DFT results

Crystal  Space group  Theory  Result
LiCa2SbO  P4/mmm  MACE-MPA-0 (machine-learned potential)  cell volume per atom 20 A^3/atom
orthorhombic V$_{2}$MnGa  Immm  r2SCAN  elastic modulus c$_{44}$ 77.5 GPa; elastic modulus c$_{55}$ 116 GPa; elastic modulus c$_{66}$ 86.2 GPa